SrLa2S2F4 [I4/mmm, #139]; r²SCAN shifted to the HSE06 gap; calculated absorption edge offset above Eg: 0.78 eV; E_onset (direct absorption, α = 10/μm): 4.32 eV; linear absorption coefficient (direct transitions, 589 nm): 0.00 per μm; ideal solar cell efficiency for a 0.5 μm thick absorber with direct absorption only: 1.7 %
KAuBrCl2 [C2/m, #12]; r²SCAN+rVV10 shifted to the HSE06 gap; calculated absorption edge offset above Eg: 0.03 eV; E_onset (direct absorption, α = 10/μm): 1.73 eV; linear absorption coefficient (direct transitions, 589 nm): 24 per μm; ideal solar cell efficiency for a 0.5 μm thick absorber with direct absorption only: 29.4 %